Simulation summary

We ran r2SCAN+rVV10 with HSE06 band edges on interstitial H in K2AgSb (Cmcm) (in the growth that favours it most) (remark: further charges may be stable) and found that its midgap formation energy is 1.46 eV.
When Ni2La2O5 (#84) is calculated with r2SCAN+U, the lanthanum phonon band centre is 143 1/cm, the nickel phonon band centre is 267 1/cm and the oxygen phonon band centre is 422 1/cm.
When Cu2TbGdO4 (#164) is calculated with DFT-r2SCAN (remark: 4f levels left out), the hull distance is 23 meV per atom, the mass density is 6.68 g/cm^3 and the total magnetization excluding the 4f moments of terbium is 0.00 μB per formula unit.
We ran DFT-r2SCAN on Cu3GeF8 (#21) (remark: has imaginary modes; without LO-TO splitting) and found that its highest phonon wavenumber at q = 0 (without LO–TO splitting) is 621 1/cm.
We ran r2SCAN+U on palladium cobalt oxide delafossite and found that its density of electronic states at ε_F is 0.12 per eV per atom.
We ran r2SCAN+U on Mg2NiO3 (P-3m1) and found that its ω_max is 696 1/cm, its frequency of the uppermost LO branch as q → 0 is 680 1/cm, its ⟨ω_ph⟩ is 376 1/cm, its Debye characteristic temperature from the first moment of the phonon spectrum is 722 K, its largest gap in the phonon spectrum is 0 1/cm and its phonon zero-point energy E_ZP is 70.0 meV per atom.
We ran DFT-r2SCAN on SrBiCuS3 (P21/m) and found that its hull distance is 15 meV per atom, its crystal binding energy relative to isolated atoms is 3.86 eV atom⁻¹, its mass density is 5.32 g/cm^3 and its formation energy per atom including spin-orbit coupling is -0.992 eV atom⁻¹.
When RhAgK2F6 (#225) is calculated with DFT-r2SCAN, the conduction-band effective mass is 1.00 m0.
When Sr2ZnPAs (Cmc21) (at 4 GPa) is calculated with DFT-HSE06, the calculated electronic band gap is 1.34 eV.
When Pt2Rh3Mn3 (#65) is calculated with DFT-r2SCAN, the 44 component of the elastic stiffness tensor in Voigt notation is 133 GPa, the 55 component of the elastic stiffness tensor in Voigt notation is 127 GPa and the 66 component of the elastic stiffness tensor in Voigt notation is 131 GPa.
When the (110) surface of FeCo4 (I4/m) (13.2 Å film) is calculated with DFT-r2SCAN, the workfunction is 4.19 eV.
When Tl2SrP2 (#194) is calculated with PET-OMAD-S (machine-learned potential), the VRH shear modulus G is 26.15 GPa, the polycrystalline Young's modulus (Hill) is 65.73 GPa, the stiffness matrix element C11 is 84.74 GPa, the stiffness matrix element C12 is 26.25 GPa, the stiffness matrix element C13 is 25.57 GPa and the stiffness matrix element C33 is 81.05 GPa.
We ran r2SCAN+rVV10 on Ni2CaSr3 (#12) and found that its 3d-projected electron count per Ni site in the occupied bands is 9.1 and its barycentre of the filled part of the Ni 3d band referenced to the Fermi energy is -1.68 eV.
We ran DFT-r2SCAN on Hg3MgS3Se (#160) (remark: doubtful: the gap is so narrow that the bands may be crossed or inverted) and found that its calculated electronic band gap is 0.02 eV.
We ran r2SCAN+rVV10 on fcc Pt(100) deposited on cubic KNiF3(100) and found that its shortest interatomic distance across the interface is 2.57 Å and its interface dipole barrier is 0.568 eV.
When a (01-12)-oriented surface of AlFe3Sc2 (#166) is calculated with DFT-r2SCAN, the surface formation energy is 1.89 J/m^2.
When Fe3V2Ta (#123) is calculated with DFT-r2SCAN, the Ta spin moment magnitude (with SOC) is 0.23 μB, the V spin moment magnitude (with SOC) is 1.28 μB and the net spin moment with SOC is 2.81 μB per formula unit.
We ran DFT-r2SCAN on dysprosium sesquioxide (Dy2O3) (#167) and found that its incompressibility is 153 GPa. Experimentally, Dy2O3 (Mn2O3 type, Ia-3) has a bulk modulus of 149.51 GPa (polycrystal, 298 K, isothermal, resonance).
We ran DFT-r2SCAN on InMgSr4 (#123) and found that its reflectivity for light of wavelength 450 nm is 41 %, its reflectivity for light of wavelength 550 nm is 57 %, its reflectivity for light of wavelength 633 nm is 66 % and its reflectivity for light of wavelength 650 nm is 68 %.
When SnCdCu2Te4 (#121) (uniaxial strain ε = -1.6% along [001]) is calculated with DFT-PBEsol, the volume per atom is 29.3 Å³ per atom.
When NiSiP2 (#115) (under biaxial strain of -0.5% in the (001) plane) is calculated with MACE-MPA-0 (machine-learned potential), the E(ε) − E(0) is 0.138 meV per atom and the average in-plane stress (σ_xx + σ_yy)/2 (tensile > 0) is -0.244 GPa.
We ran DFT-r2SCAN on Au6La2Sr (#191) and found that its Sr 4d partial density of states at the Fermi level per eV per Sr atom is 0.50, its La 5d partial density of states at the Fermi level per eV per La atom is 1.12, its La 4f partial density of states at the Fermi level per eV per La atom is 0.15 and its Au 5d partial density of states at the Fermi level per eV per Au atom is 0.056.
We ran r2SCAN+rVV10 on Au2Ba2AsP (#187) and found that its shear elastic modulus is 37.0 GPa, its E-modulus is 93.0 GPa, its Poisson's coefficient ν is 0.26, its mass density is 8.17 g/cm^3, its inverse volume compressibility is 62.1 GPa and its universal anisotropy factor A_U is 0.17.
We ran DFT-r2SCAN on Hf2ZnCu (P4/mmm) and found that its ρ_0λ within the basal plane is 9.584 10⁻¹⁶ Ω m² and its product of resistivity and electron mean free path along the c direction is 13.87 10⁻¹⁶ Ω m².